First-principles data

With r2SCAN, we obtain for C15b AuBe5 a rms displacement along one axis at 0 K (Au) of 0.030 Å and a rms displacement along one axis at 0 K (Be) of 0.067 Å.

With r2SCAN, we obtain for CaMg2MnS4 in I4/mmm a rms displacement along one axis at 0 K (Ca) of 0.048 Å, a rms displacement along one axis at 0 K (Mg) of 0.064 Å, a rms displacement along one axis at 0 K (Mn) of 0.053 Å and a rms displacement along one axis at 0 K (S) of 0.053 Å.

With r2SCAN+rVV10, we obtain for nickel phosphorus triselenide in C2/m, no. 12 a rms displacement along one axis at 0 K (Ni) of 0.047 Å, a rms displacement along one axis at 0 K (P) of 0.046 Å and a rms displacement along one axis at 0 K (Se) of 0.043 Å.

Calculations on VPt in P4/mmm with r2SCAN yield a rms displacement along one axis at 0 K (V) of 0.040 Å and a rms displacement along one axis at 0 K (Pt) of 0.028 Å.

With r2SCAN+rVV10, we obtain for Cd3TeSe2 in Fdd2, no. 43 a rms displacement along one axis at 0 K (Cd) of 0.049 Å, a rms displacement along one axis at 0 K (Te) of 0.043 Å and a rms displacement along one axis at 0 K (Se) of 0.046 Å.

With r2SCAN+U, we obtain for NiTi2O5 in C2/c, no. 15 a rms displacement along one axis at 0 K (Ni) of 0.039 Å, a rms displacement along one axis at 0 K (Ti) of 0.039 Å and a rms displacement along one axis at 0 K (O) of 0.053 Å.

Calculations on 1T-ZrSe2 in P-3m1 with r2SCAN+rVV10 yield a rms displacement along one axis at 0 K (Zr) of 0.041 Å and a rms displacement along one axis at 0 K (Se) of 0.042 Å.

Calculations on BaRh(PO4)2 in C2/m, no. 12 with r2SCAN yield a rms displacement along one axis at 0 K (Ba) of 0.041 Å, a rms displacement along one axis at 0 K (Rh) of 0.031 Å, a rms displacement along one axis at 0 K (P) of 0.040 Å and a rms displacement along one axis at 0 K (O) of 0.059 Å.

With r2SCAN, we obtain for x-dicalcium silicate a rms displacement along one axis at 0 K (Ca) of 0.050 Å, a rms displacement along one axis at 0 K (Si) of 0.043 Å and a rms displacement along one axis at 0 K (O) of 0.061 Å.

With r2SCAN, we obtain for Li3Ga(BO3)2 in P-1, no. 2 a rms displacement along one axis at 0 K (Li) of 0.081 Å, a rms displacement along one axis at 0 K (Ga) of 0.039 Å, a rms displacement along one axis at 0 K (B) of 0.054 Å and a rms displacement along one axis at 0 K (O) of 0.059 Å.

With r2SCAN+rVV10, we obtain for grumiplucite (Bi2HgS4) in C2/m, no. 12 a rms displacement along one axis at 0 K (Bi) of 0.037 Å, a rms displacement along one axis at 0 K (Hg) of 0.042 Å and a rms displacement along one axis at 0 K (S) of 0.054 Å.

With r2SCAN, we obtain for Ba2Gd(BO3)2Cl in P2_1/m, no. 11 a rms displacement along one axis at 0 K (Ba) of 0.040 Å, a rms displacement along one axis at 0 K (Gd) of 0.031 Å, a rms displacement along one axis at 0 K (B) of 0.054 Å, a rms displacement along one axis at 0 K (O) of 0.063 Å and a rms displacement along one axis at 0 K (Cl) of 0.067 Å.

With r2SCAN, we obtain for IrSbP in P21/c a rms displacement along one axis at 0 K (Ir) of 0.025 Å, a rms displacement along one axis at 0 K (Sb) of 0.031 Å and a rms displacement along one axis at 0 K (P) of 0.041 Å.

Calculations on Hf3BN2 in Immm, no. 71 with r2SCAN yield a rms displacement along one axis at 0 K (Hf) of 0.027 Å, a rms displacement along one axis at 0 K (B) of 0.051 Å and a rms displacement along one axis at 0 K (N) of 0.051 Å.

With r2SCAN+rVV10, we obtain for Cs2TeI6 in Fm-3m a rms displacement along one axis at 0 K (Cs) of 0.058 Å, a rms displacement along one axis at 0 K (Te) of 0.041 Å and a rms displacement along one axis at 0 K (I) of 0.054 Å.

With r2SCAN+rVV10, we obtain for Sr2Ca2Bi2O in I4/mmm a rms displacement along one axis at 0 K (Sr) of 0.045 Å, a rms displacement along one axis at 0 K (Ca) of 0.051 Å, a rms displacement along one axis at 0 K (Bi) of 0.034 Å and a rms displacement along one axis at 0 K (O) of 0.066 Å.